Calculated properties

We ran r2SCAN on caesium perbromate (space group No. 141) and found that its unit-cell volume (24 atoms) is 485.8 Å³.
When Fe2Pd12ZnHg (space group I4/mmm) is calculated with PET-OMat-S (machine-learned potential), the unit-cell volume is 487.8 Å³, the number of atoms in the cell is 32 and the volume per atom is 15.24 Å³.
We ran MEAM (force field) on Ni3Co2 (space group No. 15) and found that its unit-cell volume (Z = 4) is 220.6 Å³ and its volume per atom is 11.03 Å³.
When ZrSiS4 (space group No. 166) is calculated with r2SCAN, the unit-cell volume (hexagonal axes) is 319.9 Å³ and the number of formula units Z is 3.
When Ga6AlInAs7Sb (space group No. 8) is calculated with GFN1-xTB (tight binding), the unit-cell volume (32 atoms) is 778.5 Å³.
When Zr3PdZn2 (space group P4mm) is calculated with LDA, the unit-cell volume is 105.1 Å³ and the number of atoms in the cell is 6.
When Nb6MoRu (space group Pmmm) is calculated with r2SCAN, the unit-cell volume (Z = 1) is 136.4 Å³ and the volume per atom is 17.04 Å³.
We ran r2SCAN+rVV10 on Sr2LaInTe4 (space group No. 10) and found that its unit-cell volume is 291.8 Å³, its number of atoms in the cell is 8 and its volume per atom is 36.48 Å³.
We ran r2SCAN on calcium fluorotitanate (space group No. 225) and found that its unit-cell volume is 559.7 Å³ and its number of atoms in the cell is 32.
We ran PBEsol on NbPdGe (space group No. 62) and found that its unit-cell volume (Z = 4) is 186.6 Å³.
We ran r2SCAN+rVV10 on Na2ZnSiTe4 (space group No. 82) and found that its unit-cell volume is 509.9 Å³ and its number of formula units Z is 2.
We ran LDA on RbScF2Cl2 (space group P4/mmm) and found that its unit-cell volume (Z = 1) is 130.0 Å³ and its volume per atom is 21.66 Å³.
When K2ThS3 (space group No. 12) is calculated with r2SCAN+rVV10, the unit-cell volume (Z = 4) is 685.9 Å³.
We ran r2SCAN on Ni3Zn (space group Pm-3m) and found that its unit-cell volume is 44.08 Å³ and its number of atoms in the cell is 4.
When TaHf3Se2Te6 (space group No. 156) is calculated with rev-vdW-DF2, the unit-cell volume (Z = 1) is 336.6 Å³ and the volume per atom is 28.05 Å³.
When C15 YFe2 (space group Fd-3m) is calculated with PET-OMat (a learned potential that was trained on PBE), at its own relaxed structure and not DFT's, the unit-cell volume is 380.2 Å³, the number of formula units Z is 8 and the volume per atom is 15.84 Å³.